NbNa2RbO4 (space group P21/m) / DFT-HSE06 / calculated Eg^dir 5.36 eV / calculated band-gap energy (incl. SOC) 5.34 eV
DySbTe3 (space group R3m) / DFT-HSE06 (remark: 4f levels left out) / calculated Eg^dir 1.10 eV
In2Si2O7 (space group C2/m) / DFT-HSE06 / calculated Eg^dir 4.79 eV / calculated band-gap energy (incl. SOC) 4.72 eV
Cu3TlS2 (space group C2/m) / DFT-HSE06 / calculated Eg^dir 1.32 eV / calculated band-gap energy (incl. SOC) 1.00 eV / calculated direct band gap with SOC 1.24 eV